Simulation summary

[r²SCAN] NaLi3Pt2Bi2 [Pmm2]: total magnetic moment = 0.00 μB per formula unit
[HSE06] stannite Ag2CdGeSe4 [I-42m]: total spin moment per formula unit = 0.00 μB
[HSE06] Sr6YIn(BO3)6 [R-3]: magnetic moment = 0.00 μB per formula unit
[r²SCAN] Pa4H15 [I-43d]: net moment per formula unit = 5.00 μB
[r²SCAN+rVV10] Al2SnSe4 [C2/c]: total spin moment = 0.00 μB/formula unit
[HSE06] CaMn2NP [Cmcm] (remark: other calculations of this phase find no net moment): magnetic moment = 5.54 μB per formula unit
[r²SCAN] Ti6MnGe [Pmmn]: total magnetic moment = 2.25 μB/formula unit
[r²SCAN] MgCu4In [F-43m]: total spin moment = 0.00 μB per formula unit
[RPBE] A15 V3Ga [Pm-3n]: total magnetic moment = 1.1 μB/formula unit
[r²SCAN] Sn7Ge16WO48 [C2] (remark: the magnetic order is undecided): magnetic moment = 1.99 μB/formula unit
[r²SCAN+rVV10] Cs2NaPuBr6 [Fm-3m]: net magnetic moment = 0.00 μB/formula unit
[r²SCAN] Os2NbGa [Fm-3m]: net magnetic moment = 0.00 μB per formula unit